Calculated properties

1. PtSiZr (Pnma, orthorhombic): HSE06 with spin-orbit coupling band gap by HSE06 with spin-orbit coupling 0.00 eV, inversion energy by HSE06 (negative if inverted) -2.38 eV, topological band gap by HSE06 0.00 eV
2. LiN2Tc (P6_3/mmc, hexagonal), temperature: 300: Boltzmann equation in PET-OMat, on a structure that the potential relaxed and DFT didn't mean lattice thermal conductivity at 300 K by the Boltzmann equation in a learned potential 16.38 W/(m K), lattice thermal conductivity in its best direction at 300 K by the Boltzmann equation in a learned potential 22.90 W/(m K), lattice thermal conductivity in its worst direction at 300 K by the Boltzmann equation in a learned potential 3.34 W/(m K), ratio of the best direction's lattice thermal conductivity to the worst's at 300 K by the Boltzmann equation in a learned potential 6.85, mean lattice thermal conductivity with one isotope of each element at 300 K by the Boltzmann equation in a learned potential 16.48 W/(m K), mean width of the phonons, as a share of their frequency, at 300 K by the Boltzmann equation in a learned potential 3.8 %
3. BaGa3Mg (I-4m2, tetragonal): DFT (r2SCAN) share of sunlight that a flat surface absorbs 43 %, plasmonic quality −ε1/ε2 at 250 nm 1.03, reflectance at 250 nm 61 %, transmittance of daylight through a film 10 nm thick 19 %, contrast of the reflectance between polarisations at 250 nm 5 points, ratio of the second-greatest to the greatest of the three principal plasma energies 1
4. CCaN2 (R-3m, rhombohedral), under biaxial strain of +1.5% in the (0001) plane, other dimensions fixed: PET-MAD-S 1.6 (machine-learned potential) lowest optical phonon at the zone centre (negative if imaginary) 227.3 cm⁻¹
5. zincblende OZn, +2.4% strain applied along the [110] axis: DFT (PBEsol) bulk modulus 143 GPa [measured: unstrained OZn (hexagonal, P63mc): bulk modulus 143 GPa (polycrystal, 293 K)]
6. LuScO3 (R-3): DFT (PBE) density 6.91 g/cm³, energy above competing phases 50 meV/atom, cohesive energy 7.02 eV/atom
7. fluorite-type CoSi2 (Fm-3m, cubic), -2% strain applied along the [001] axis: optB88-vdW density of states within about 0.2 eV of the Fermi level 0.353 states/eV per atom, mean Fermi velocity 7.260 10⁵ m/s, energy relative to the unstrained cell 2.010 meV/atom, uniaxial stress, positive in tension -2.466 GPa
8. MgZn2O3 (I-4m2), +1% biaxial strain in the (100) plane: rigid-ion Morse (force field) volume 11.9 Å³ per atom